First-principles data

* orthorhombic V₅Si (space group Cmmm, No. 65), neutral Si monovacancy (v_Si), in the silicon-rich limit: r²SCAN unrelaxed defect formation energy 4.28 eV, total moment difference (final − initial) 0.0 μ_B
* tetragonal CoCaSi (space group P4/nmm, No. 129), neutral Ca monovacancy (VCa), in the calcium-rich limit: r2SCAN+rVV10 unrelaxed defect formation energy 2.67 eV, total moment difference (final − initial) 0.0 μ_B
* antiperovskite AlLa₃N, neutral La monovacancy (VLa), in the lanthanum-rich limit: r2SCAN+rVV10 unrelaxed defect formation energy 3.40 eV
* tetragonal Ni₂SrAs₂ (space group I4/mmm, No. 139), neutral Ni monovacancy (VNi), in the nickel-rich limit: r²SCAN unrelaxed defect formation energy 0.69 eV, total moment difference (final − initial) 0.0 μ_B
* Sr2Cu2O5 (space group Pbam), neutral Sr vacancy, Sr-rich: r²SCAN unrelaxed defect formation energy 10.36 eV, total moment difference (final − initial) 0.0 μ_B
* rhombohedral In₃Se₄ (space group R3̄m, No. 166), neutral Se monovacancy (VSe), 6c site (0, 0, 0.13), under Se-rich conditions: r2SCAN+rVV10 unrelaxed defect formation energy 2.62 eV
* triclinic VZn₂BiO₆ (space group P1̄, No. 2), neutral O monovacancy (v_O), Wyckoff 2i, x = 0.14, y = 0.66, z = 0.62, oxygen-rich growth: r²SCAN unrelaxed defect formation energy 4.51 eV, total moment difference (final − initial) 0.0 μ_B
* SrPdSi3 (space group I4mm), neutral Pd vacancy, Pd-rich: r²SCAN unrelaxed defect formation energy 3.13 eV
* rocksalt SnTe (space group Fm3̄m, No. 225), neutral Te monovacancy (VTe), in the tellurium-rich limit: r2SCAN+rVV10 unrelaxed defect formation energy 2.70 eV, total moment difference (final − initial) 0.0 μ_B
* β-CuSe, neutral Cu monovacancy (VCu), 4c site (0, 0.08, 0.25), under Cu-rich conditions: r²SCAN unrelaxed defect formation energy 0.66 eV, total moment difference (final − initial) 0.0 μ_B
* orthorhombic TiPb₁₅O₁₇ (space group Pmm2, No. 25), neutral O monovacancy (VO), 2g (0, 0.19, 0.78), oxygen-rich growth: r2SCAN+rVV10 unrelaxed defect formation energy 3.84 eV, total moment difference (final − initial) 0.0 μ_B
* rhombohedral Al₂CoFe₄ (space group R3̄m, No. 166), neutral Fe monovacancy (VFe), 6c site (0, 0, 0.43), under Fe-rich conditions: r²SCAN unrelaxed defect formation energy 1.43 eV, total moment difference (final − initial) -1.7 μ_B
* orthorhombic Ta₂BaO₆ (space group Pbam, No. 55), neutral Ba monovacancy (VBa), in the barium-rich limit: r²SCAN unrelaxed defect formation energy 11.34 eV
* YSc3O6 (space group P21/m), neutral O vacancy, site 2e at 0.47 0.25 0.1, O-rich: r²SCAN unrelaxed defect formation energy 6.79 eV, total moment difference (final − initial) 0.0 μ_B
* B2 GaNi, neutral Ni monovacancy (VNi), in the nickel-rich limit: r²SCAN unrelaxed defect formation energy 0.43 eV, total moment difference (final − initial) 0.0 μ_B
* hexagonal Ti₃GeC₂ (space group P6₃/mmc, No. 194), neutral Ti monovacancy (VTi), 4f (1/3, 2/3, z) with z = 0.13, Ti-rich chemical potentials: r²SCAN unrelaxed defect formation energy 5.20 eV, total moment difference (final − initial) 0.0 μ_B